Simulation summary

Calculations on HfZr2C3 in P3m1 with r2SCAN yield a unit cell volume of 97.62 Å³, a number of formula units Z of 1 and a volume per atom of 16.27 Å³.
Calculations on Zr6N6Te2S in P-31m with HSE06 yield a unit-cell volume (Z = 1) of 238.4 Å³.
Calculations on YZn2Ge in Amm2 with PET-OMat-S (machine-learned potential) yield a volume of the conventional unit cell of 303.9 Å³ and a number of atoms in the cell of 16.
Calculations on NaSr2CeF8 in I-4m2 with r²SCAN+U yield a volume of the unit cell of 373.2 Å³ and a number of formula units Z of 2.
Calculations on Cr2SiO4 in Fddd with r2SCAN yield a cell volume (56 atoms) of 609.8 Å³.
Calculations on TaNiAs2 in Pnma with r2SCAN yield a unit cell volume of 245.8 Å³ and a number of atoms in the cell of 16.
Calculations on Sc2Mn2Ni3Ru in Fmmm with PBEsol yield a cell volume V of 435.8 Å³ and a number of formula units Z of 4.
With HSE06, we obtain for Rb2AgBiCl6 in I4/m a conventional cell volume of 618.0 Å³ and a number of formula units Z of 2.